Q: What does DFT (PBE) give for wurtzite indium(III) antimonide?
A: The conventional cell volume (4 atoms) is 145.6 Å³ and the volume per atom is 36.39 Å³.

Task: estimate the r²SCAN+rVV10 result for Cs<sub>2</sub>TlNbTe<sub>4</sub> (Fddd, orthorhombic).
Answer: unit-cell volume 2920 Å³, number of atoms in the cell 64 and volume per atom 45.62 Å³

Task: estimate the DFT (PBEsol) result for B11 TiCu.
Answer: unit cell volume (4 atoms) 55.28 Å³

Task: estimate the rev-vdW-DF2 result for Ta<sub>2</sub>ZnGa<sub>3</sub> (R-3m, rhombohedral).
Answer: unit cell volume (hexagonal axes, 18 atoms) 272.6 Å³